DFT results

r2SCAN+rVV10 gives the (10-1) surface of SrBaSiS4 in P21/m (Sr termination above S) an outer atoms move out from slab middle (Sr) of -0.27 Å.
PBEsol+DMFT gives ZnAuPtNi in P4/mmm (2 + 2 superlattice) a largest lasting moment of a d shell in the paramagnet of 0.480 μB, a largest instantaneous moment of a d shell of 1.048 μB and a mass enhancement of the quasiparticles of 2.006.
r2SCAN meta-GGA gives Rb2SOF4 in Cmcm a nearest neighbours (S–O) of 1.44 Å, a nearest neighbours (S–F) of 1.93 Å and a nearest neighbours (Rb–F) of 2.80 Å.
r2SCAN meta-GGA gives ZnAuIrHf in I-4m2 a permittivity at 633 nm (ε1) of 4.4 and a permittivity at 633 nm (ε2) of 26.
r2SCAN+SOC predicts that the (010) surface of Pt2MgSi2 in C2/m (13.7 Å film) has a density of states within about 0.2 eV of the Fermi level of 0.318 states/eV per atom.
HSE06 hybrid DFT predicts that PbSnRh10 in C2/m (+2% uniaxial strain along [100]) has a theoretical band gap of 0.0 eV.
r2SCAN+U predicts that CoTi3Sn2P6O24 in P1 has an electron density of states mass of 27 m_e, an effective density of conduction states at 300 K of 3.5e+21 per cm³, a distance to the next conduction band of its spin of 0.00 eV, a distance to the conduction bottom of the other spin of 0.00 eV, a hole density of states mass of 13 m_e and an effective density of valence states at 300 K of 1.2e+21 per cm³.
r2SCAN meta-GGA predicts that Mo on W's site next to O on S's site in 2H-WS2 in P63/mmc has a lowest energy found relative to the nearest pair (charge 0, 3.96 Å apart) of -0.04 eV, a lowest energy found relative to the nearest pair (charge 0, 4.6 Å apart) of -0.04 eV and a lowest energy found relative to the nearest pair (charge 0, 5.06 Å apart) of -0.05 eV.
r2SCAN meta-GGA predicts that the (100) surface of PtY2BaO5 in P4/mbm (Y termination above 2 O, from the bulk band edges) has a surface electron affinity of 0.6 eV.
r2SCAN+rVV10 predicts that Au(111) bonded to N-terminated Ti3AlN(111) (antiperovskite type) (remark: this method failed its lab check) has a work of separation of 2.04 J/m² and a work of adhesion (at most twice the metal's surface energy) of 2.04 J/m².
r2SCAN+rVV10 predicts that SrCuAs(11-20) (P63/mmc) with an Ag4SiO4(101) (P42/n) overlayer has a work of separation of 2.49 J/m², a shortest distance across of 1.97 Å and an interface dipole of 0.99 eV.
r2SCAN meta-GGA predicts that BaMgZn2Al2 in P-3m1 has a reflectance (450 nm) of 66 %, a reflectance (550 nm) of 66 %, a reflectance (633 nm) of 61 % and a reflectance (650 nm) of 60 %.
r2SCAN+U+rVV10 gives Cu(HSeO3)2·2H2O in P21/c an electrons per atom (filled shells, O 2p) of 4.9 and a band centre from the valence band top (filled shells, O 2p) of -3.57 eV.
r2SCAN+rVV10 predicts that matlockite-type PbIF has a theoretical least direct gap of 2.14 eV and a theoretical band gap with spin-orbit coupling of 1.77 eV.
r2SCAN meta-GGA gives Fe2MnGa in Immm a bulk modulus of 124 GPa.
r2SCAN meta-GGA gives CuLuBaS3 in Cmcm a quadrupole coupling size (Lu) of 291 MHz, a highest NQR line (Lu) of 62.2 MHz, a field gradient Vzz (Cu) of -1.30 ×10²¹ V/m², a field gradient's asymmetry (Cu) of 0.61, a quadrupole coupling size (Cu) of 6.94 MHz and a highest NQR line (Cu) of 3.68 MHz.
r2SCAN meta-GGA predicts that Mn3Ni in P4/mmm has an interband ε2 (3 eV) of 16 and an interband ε2 (5 eV) of 7.1.
r2SCAN+rVV10 and r2SCAN gives Te2SO7 in Pmn21 a largest shear thickness coupling k2 of 16.8 %, a largest clamped film e31f of 1.31 C/m² and a largest harvesting figure of 9.2 GPa.
HSE06 hybrid DFT predicts that CeLi2PN in I4/mcm has a theoretical band gap of 0.8 eV.
TASK predicts that ScYSe2O6F2 in Pm (remark: doubtful) has a hole mass (harmonic mean over directions) of 2.139 m_e.
HSE06 hybrid DFT gives a vacancy of Sn next to a vacancy of Sn in alpha-SnO in P4/nmm (remark: the host may rearrange around v_Sn–v_Sn(-2)) a binding energy (positive if they attract) (Fermi level at the valence band's top) of 0.18 eV, a binding energy (positive if they attract) (Fermi level at mid-gap) of -0.43 eV and a binding energy (positive if they attract) (between neutral defects) of 0.18 eV.
HSE06 hybrid DFT predicts that Al2PbO4 in Ama2 has an electronic permittivity of 3.31, a lowest optical vibration at Γ of 48 cm⁻¹ and a highest vibration at Γ, with the longitudinal shift of 953 cm⁻¹.
r2SCAN meta-GGA predicts that Ga4CdO4 in P21/c has a density of 5.21 g/cm³ and a cohesive energy of 4.14 eV/atom.
PBE0 gives ordered GaP0.5As0.25Sb0.25 in P-4m2 a theoretical smallest direct gap of 2.005 eV.
r2SCAN meta-GGA gives Al4CoBa in Pmma a nearest neighbours (Co–Al) of 2.30 Å and a nearest neighbours (Ba–Al) of 3.42 Å.
r2SCAN+rVV10 gives Ru(0001) (P63/mmc) with a Ta3AlC2(0001) (P63/mmc) overlayer a work of separation of 6.03 J/m², a shortest distance across of 2.51 Å and a contact potential of -0.05 eV.
HSE06 hybrid DFT predicts that ZnSrLiF6 in P312 (-0.75% biaxial strain in the (0001) plane) has a lowest optical phonon at the zone centre (negative if imaginary) of -406.4 cm⁻¹.
r2SCAN meta-GGA predicts that CoFeB in Fmmm has a plasma frequency of 4.52 eV, a rms Fermi velocity of 3.70 ×10⁵ m/s, a resistivity times mean free path of 10.6 ×10⁻¹⁶ Ω m², a lowest plasma frequency of 4.51 eV, a highest plasma frequency of 4.53 eV and a resistivity times mean free path along best axis of 9.03 ×10⁻¹⁶ Ω m².
r2SCAN+U gives MgMn4O8 in R-3m a field gradient Vzz (Mg) of 0.72 ×10²¹ V/m², a field gradient's asymmetry (Mg) of 0.00, a quadrupole coupling size (Mg) of 3.49 MHz and a highest NQR line (Mg) of 1.05 MHz.
r2SCAN + SOC gives MnRaN2 in Cmce a magnetic anisotropy constant of 0.15 MJ/m³.
r2SCAN meta-GGA gives RbH2PO4 in I-42d a distance to the next valence band of 0.00 eV.
r2SCAN meta-GGA gives K4Nb2O7 in C2/m an energy above hull of 53 meV/atom, a cohesive energy of 5.27 eV/atom and a density of 2.98 g/cm³.